Computed values

Q: What does r2SCAN+rVV10 give for C7H7Br2N (space group P21/c, monoclinic)?
A: The principal component of the electric field gradient at the nitrogen site is -9.30 ×10²¹ V/m², the EFG asymmetry parameter η at the N site is 0.26, the magnitude of e²qQ/h at the N site is 4.60 MHz and the highest N NQR frequency is 3.74 MHz.

Task: estimate the r2SCAN+rVV10 result for Bi5 La8 Sb1 (space group I-4, tetragonal).
Answer: principal component of the electric field gradient at the antimony site 8.17 ×10²¹ V/m², EFG asymmetry parameter η at the Sb site 0.00, magnitude of e²qQ/h at the Sb site 107 MHz and highest Sb NQR frequency 32.2 MHz

Q: What does r²SCAN give for Ba2AlGe2 (space group Ibam)?
A: The principal component of the electric field gradient at the barium site is -4.72 ×10²¹ V/m², the EFG asymmetry parameter η at the Ba site is 0.76, the magnitude of e²qQ/h at the Ba site is 26.9 MHz, the highest Ba NQR frequency is 14.7 MHz, the principal component of the electric field gradient at the aluminum site is 0.97 ×10²¹ V/m² and the EFG asymmetry parameter η at the Al site is 0.32.

Q: What does r²SCAN give for Pd1 Rh1 Sn4 (space group P4/mmm, tetragonal)?
A: The principal component of the electric field gradient at the rhodium site is 0.61 ×10²¹ V/m², the EFG asymmetry parameter η at the Rh site is 0.00, the principal component of the electric field gradient at the palladium site is -0.13 ×10²¹ V/m², the EFG asymmetry parameter η at the Pd site is 0.00, the magnitude of e²qQ/h at the Pd site is 2.12 MHz and the highest Pd NQR frequency is 0.637 MHz.

Task: estimate the r2SCAN+U+rVV10 result for ordered MnI1.5Cl0.5 (space group C2/m, monoclinic).
Answer: principal component of the electric field gradient at the chlorine site -4.56 ×10²¹ V/m², EFG asymmetry parameter η at the Cl site 0.41, magnitude of e²qQ/h at the Cl site 9.01 MHz and highest Cl NQR frequency 4.62 MHz

Task: estimate the r2SCAN+rVV10 result for B2 Cl8 Rb1 Tl1 (space group P-3, trigonal).
Answer: principal component of the electric field gradient at the rubidium site -3.52 ×10²¹ V/m², EFG asymmetry parameter η at the Rb site 0.00, magnitude of e²qQ/h at the Rb site 11.4 MHz, highest Rb NQR frequency 5.69 MHz, principal component of the electric field gradient at the thallium site 1.95 ×10²¹ V/m² and EFG asymmetry parameter η at the Tl site 0.00

Q: What does r²SCAN give for YMoB3 (space group P21/m)?
A: The principal component of the electric field gradient at the yttrium site is 3.93 ×10²¹ V/m², the EFG asymmetry parameter η at the Y site is 0.83, the principal component of the electric field gradient at the molybdenum site is -3.56 ×10²¹ V/m², the EFG asymmetry parameter η at the Mo site is 0.29, the magnitude of e²qQ/h at the Mo site is 1.89 MHz and the highest Mo NQR frequency is 0.559 MHz.

Task: estimate the r2SCAN+rVV10 result for Cs1 Pt1 Rb1 Te2 (space group Imm2, orthorhombic).
Answer: principal component of the electric field gradient at the cesium site 7.55 ×10²¹ V/m², EFG asymmetry parameter η at the Cs site 0.56, magnitude of e²qQ/h at the Cs site 0.626 MHz, highest Cs NQR frequency 0.130 MHz, principal component of the electric field gradient at the rubidium site 3.48 ×10²¹ V/m² and EFG asymmetry parameter η at the Rb site 0.79

Task: estimate the r2SCAN+rVV10 result for C6H7ClO4S (space group P212121, orthorhombic).
Answer: principal component of the electric field gradient at the sulfur site 6.65 ×10²¹ V/m², EFG asymmetry parameter η at the S site 0.94, magnitude of e²qQ/h at the S site 11.2 MHz, highest S NQR frequency 6.34 MHz, principal component of the electric field gradient at the chlorine site 34.9 ×10²¹ V/m² and EFG asymmetry parameter η at the Cl site 0.10

Q: What does r²SCAN give for Ca1 Ir2 Y2 (space group P4/mbm, tetragonal)?
A: The principal component of the electric field gradient at the calcium site is 4.68 ×10²¹ V/m², the EFG asymmetry parameter η at the Ca site is 0.00, the magnitude of e²qQ/h at the Ca site is 4.62 MHz, the highest Ca NQR frequency is 0.990 MHz, the principal component of the electric field gradient at the yttrium site is 6.35 ×10²¹ V/m² and the EFG asymmetry parameter η at the Y site is 0.26.

Task: estimate the r²SCAN result for Sr2PaVS6 (space group P21/c).
Answer: principal component of the electric field gradient at the strontium site -2.67 ×10²¹ V/m², EFG asymmetry parameter η at the Sr site 0.24, magnitude of e²qQ/h at the Sr site 19.7 MHz, highest Sr NQR frequency 3.27 MHz, principal component of the electric field gradient at the vanadium site -6.45 ×10²¹ V/m² and EFG asymmetry parameter η at the V site 0.26

Q: What does r²SCAN give for Cu1 Ga2 La1 Si1 (space group Imm2, orthorhombic)?
A: The principal component of the electric field gradient at the lanthanum site is 3.90 ×10²¹ V/m², the EFG asymmetry parameter η at the La site is 0.46, the magnitude of e²qQ/h at the La site is 19.4 MHz, the highest La NQR frequency is 4.07 MHz, the principal component of the electric field gradient at the copper site is -2.79 ×10²¹ V/m² and the EFG asymmetry parameter η at the Cu site is 0.18.

Task: estimate the r²SCAN result for Co5 Cu1 Se8 (space group F-43m, cubic).
Answer: principal component of the electric field gradient at the copper site 0.00 ×10²¹ V/m²

Q: What does r2SCAN+rVV10 give for Rb2SnTeSe2 (space group P-1)?
A: The principal component of the electric field gradient at the tin site is -12.4 ×10²¹ V/m², the EFG asymmetry parameter η at the Sn site is 0.82, the principal component of the electric field gradient at the tellurium site is 63.8 ×10²¹ V/m² and the EFG asymmetry parameter η at the Te site is 0.02.

Q: What does r2SCAN+rVV10 give for Bi1 Mg2 Sb1 Sr1 (space group P3m1, trigonal)?
A: The principal component of the electric field gradient at the strontium site is -0.40 ×10²¹ V/m², the EFG asymmetry parameter η at the Sr site is 0.00, the magnitude of e²qQ/h at the Sr site is 2.96 MHz, the highest Sr NQR frequency is 0.493 MHz, the principal component of the electric field gradient at the bismuth site is 4.07 ×10²¹ V/m² and the EFG asymmetry parameter η at the Bi site is 0.00.

Task: estimate the r²SCAN result for Mn1 Nb4 Rh5 (space group P4/mmm, tetragonal).
Answer: principal component of the electric field gradient at the manganese site -0.24 ×10²¹ V/m², EFG asymmetry parameter η at the Mn site 0.04, magnitude of e²qQ/h at the Mn site 1.94 MHz and highest Mn NQR frequency 0.583 MHz

Task: estimate the r²SCAN result for B1 Pt3 Zn1 (space group C2/m, monoclinic).
Answer: principal component of the electric field gradient at the zinc site -2.41 ×10²¹ V/m², EFG asymmetry parameter η at the Zn site 0.14, magnitude of e²qQ/h at the Zn site 7.11 MHz, highest Zn NQR frequency 2.12 MHz and principal component of the electric field gradient at the boron site 0.26 ×10²¹ V/m²

Q: What does r²SCAN give for In9 Mg1 Sc2 (space group P4/mmm, tetragonal)?
A: The principal component of the electric field gradient at the scandium site is -0.14 ×10²¹ V/m², the EFG asymmetry parameter η at the Sc site is 0.00, the magnitude of e²qQ/h at the Sc site is 0.754 MHz, the highest Sc NQR frequency is 0.162 MHz, the principal component of the electric field gradient at the magnesium site is 0.28 ×10²¹ V/m² and the EFG asymmetry parameter η at the Mg site is 0.00.

Q: What does r²SCAN give for Nb1 Sb1 Zr3 (space group C2/m, monoclinic)?
A: The principal component of the electric field gradient at the niobium site is 5.83 ×10²¹ V/m², the EFG asymmetry parameter η at the Nb site is 0.31, the magnitude of e²qQ/h at the Nb site is 45.1 MHz, the highest Nb NQR frequency is 7.46 MHz, the principal component of the electric field gradient at the antimony site is 8.44 ×10²¹ V/m² and the EFG asymmetry parameter η at the Sb site is 0.05.

Q: What does r²SCAN give for In1 Nd1 Pt1 (space group P-62m, hexagonal)?
A: The principal component of the electric field gradient at the indium site is -0.82 ×10²¹ V/m², the EFG asymmetry parameter η at the In site is 0.47, the magnitude of e²qQ/h at the In site is 15.2 MHz and the highest In NQR frequency is 2.49 MHz.

Task: estimate the r²SCAN result for Ge2 Pt1 Sc2 (space group P4/mbm, tetragonal).
Answer: principal component of the electric field gradient at the scandium site -2.09 ×10²¹ V/m², EFG asymmetry parameter η at the Sc site 0.38, magnitude of e²qQ/h at the Sc site 11.1 MHz, highest Sc NQR frequency 2.34 MHz, principal component of the electric field gradient at the germanium site -10.0 ×10²¹ V/m² and EFG asymmetry parameter η at the Ge site 0.56

Task: estimate the r²SCAN result for Cu2ZnTiS4 (space group I-42m).
Answer: principal component of the electric field gradient at the copper site -1.09 ×10²¹ V/m², EFG asymmetry parameter η at the Cu site 0.00, magnitude of e²qQ/h at the Cu site 5.78 MHz, highest Cu NQR frequency 2.89 MHz, principal component of the electric field gradient at the zinc site 1.08 ×10²¹ V/m² and EFG asymmetry parameter η at the Zn site 0.00

Q: What does r²SCAN give for Al1 O6 Pt1 Ta1 (space group P42nm, tetragonal)?
A: The principal component of the electric field gradient at the aluminum site is -0.53 ×10²¹ V/m², the EFG asymmetry parameter η at the Al site is 0.82, the magnitude of e²qQ/h at the Al site is 1.90 MHz, the highest Al NQR frequency is 0.516 MHz, the principal component of the electric field gradient at the tantalum site is -12.6 ×10²¹ V/m² and the EFG asymmetry parameter η at the Ta site is 0.58.

Task: estimate the r²SCAN result for Co1 Nb1 Ru2 (space group P4/mmm, tetragonal).
Answer: principal component of the electric field gradient at the niobium site -0.39 ×10²¹ V/m², EFG asymmetry parameter η at the Nb site 0.06, magnitude of e²qQ/h at the Nb site 2.99 MHz, highest Nb NQR frequency 0.498 MHz, principal component of the electric field gradient at the cobalt site 3.26 ×10²¹ V/m² and EFG asymmetry parameter η at the Co site 0.24

Q: What does r²SCAN give for Ni4 Y1 Zn1 (space group F-43m, cubic)?
A: The principal component of the electric field gradient at the yttrium site is 0.00 ×10²¹ V/m², the principal component of the electric field gradient at the nickel site is -1.99 ×10²¹ V/m², the EFG asymmetry parameter η at the Ni site is 0.00, the magnitude of e²qQ/h at the Ni site is 7.80 MHz, the highest Ni NQR frequency is 3.90 MHz and the principal component of the electric field gradient at the zinc site is 0.00 ×10²¹ V/m².

Q: What does r2SCAN+rVV10 give for C20H15Br2NO (space group P-1)?
A: The principal component of the electric field gradient at the oxygen site is -14.4 ×10²¹ V/m², the EFG asymmetry parameter η at the O site is 0.23, the magnitude of e²qQ/h at the O site is 8.93 MHz, the highest O NQR frequency is 2.65 MHz, the principal component of the electric field gradient at the nitrogen site is 5.52 ×10²¹ V/m² and the EFG asymmetry parameter η at the N site is 0.99.

Task: estimate the r2SCAN+rVV10 result for RbAgTeCl6 (space group P312).
Answer: principal component of the electric field gradient at the tellurium site -0.37 ×10²¹ V/m², EFG asymmetry parameter η at the Te site 0.00, principal component of the electric field gradient at the chlorine site 15.9 ×10²¹ V/m², EFG asymmetry parameter η at the Cl site 0.31, magnitude of e²qQ/h at the Cl site 31.3 MHz and highest Cl NQR frequency 15.9 MHz

Q: What does r2SCAN+rVV10 give for Au1 Br1 F2 (space group Pnna, orthorhombic)?
A: The principal component of the electric field gradient at the bromine site is -62.1 ×10²¹ V/m², the EFG asymmetry parameter η at the Br site is 0.39, the magnitude of e²qQ/h at the Br site is 464 MHz, the highest Br NQR frequency is 238 MHz, the principal component of the electric field gradient at the fluorine site is 23.2 ×10²¹ V/m² and the EFG asymmetry parameter η at the F site is 0.07.

Task: estimate the r2SCAN+rVV10 result for Ag2AuAsSe4 (space group I-4).
Answer: principal component of the electric field gradient at the arsenic site 0.71 ×10²¹ V/m², EFG asymmetry parameter η at the As site 0.00, magnitude of e²qQ/h at the As site 5.33 MHz, highest As NQR frequency 2.67 MHz, principal component of the electric field gradient at the selenium site 42.2 ×10²¹ V/m² and EFG asymmetry parameter η at the Se site 0.21

Task: estimate the r²SCAN result for Ga3 In1 Mg1 (space group P21/c, monoclinic).
Answer: principal component of the electric field gradient at the magnesium site 0.96 ×10²¹ V/m², EFG asymmetry parameter η at the Mg site 0.75, magnitude of e²qQ/h at the Mg site 4.60 MHz, highest Mg NQR frequency 1.27 MHz, principal component of the electric field gradient at the indium site -5.35 ×10²¹ V/m² and EFG asymmetry parameter η at the In site 0.87

Task: estimate the r²SCAN result for Ca3 Pd3 Sn1 (space group Cmcm, orthorhombic).
Answer: principal component of the electric field gradient at the tin site 5.74 ×10²¹ V/m² and EFG asymmetry parameter η at the Sn site 0.13

Task: estimate the r²SCAN result for Fe3 Mn1 Rh4 (space group P4/mmm, tetragonal).
Answer: principal component of the electric field gradient at the manganese site 0.08 ×10²¹ V/m², EFG asymmetry parameter η at the Mn site 0.00, magnitude of e²qQ/h at the Mn site 0.642 MHz, highest Mn NQR frequency 0.193 MHz, principal component of the electric field gradient at the rhodium site -0.34 ×10²¹ V/m² and EFG asymmetry parameter η at the Rh site 0.67